Calculated properties

Within r²SCAN, orthorhombic Zr₂Ir₂Al (space group Immm) is found to have a 4d orbital population per Zr atom (occupied states) of 2.9, an occupied Zr 4d band center relative to the Fermi level of -2.60 eV, a 5d orbital population per Ir atom (occupied states) of 8.0, an occupied Ir 5d band center relative to the Fermi level of -3.27 eV, a 3p orbital population per Al atom (occupied states) of 2.3 and an occupied Al 3p band center relative to the Fermi level of -3.54 eV.
Within r²SCAN, trigonal Ba₂IrGa₆ (space group P3̄m1) is found to have a computed fundamental gap including spin–orbit effects of 0.00 eV.
Within r²SCAN, orthorhombic Ca₆PdAu₅ (space group Cmmm) is found to have a minimum Ca–Au interatomic distance of 3.06 Å and a minimum Ca–Pd interatomic distance of 3.09 Å.
Within GGA-PBEsol, tetragonal Hf₅Pd (space group P4/mmm) is found to have a ΔEf of -0.22 eV atom⁻¹.